Calculated properties

compound; functional; remark; result
(SiO₂)₀.₇₆₁(P₂O₅)₀.₀₈₇(CaO)₀.₁₅₂ glass; r2SCAN+rVV10; "a learned potential made the glass; the cells have voids"; "harmonic heat capacity (100 K) 0.275 J/(g K); harmonic heat capacity (150 K) 0.423 J/(g K); harmonic heat capacity (200 K) 0.546 J/(g K); harmonic heat capacity (250 K) 0.647 J/(g K); harmonic heat capacity (300 K) 0.731 J/(g K); harmonic heat capacity (400 K) 0.859 J/(g K)"
(Ta₂O₅)₀.₂₁₂(TeO₂)₀.₇₈₈ glass; r2SCAN+rVV10; a learned potential made the glass; "harmonic heat capacity (100 K) 0.157 J/(g K); harmonic heat capacity (150 K) 0.222 J/(g K); harmonic heat capacity (200 K) 0.271 J/(g K); harmonic heat capacity (250 K) 0.308 J/(g K); harmonic heat capacity (300 K) 0.335 J/(g K); harmonic heat capacity (400 K) 0.371 J/(g K)"
amorphous Ta65Al27Hf8 oxide; r2SCAN+rVV10; a learned potential made the glass; "harmonic heat capacity (100 K) 0.133 J/(g K); harmonic heat capacity (150 K) 0.200 J/(g K); harmonic heat capacity (200 K) 0.253 J/(g K); harmonic heat capacity (250 K) 0.295 J/(g K); harmonic heat capacity (300 K) 0.327 J/(g K); harmonic heat capacity (400 K) 0.370 J/(g K)"
C₃₉Si₃₁N₃₀ glass (ρ = 3.157 g/cm³); r2SCAN+rVV10; a learned potential made the glass; "harmonic heat capacity (500 K) 1.02 J/(g K); harmonic heat capacity (600 K) 1.11 J/(g K)"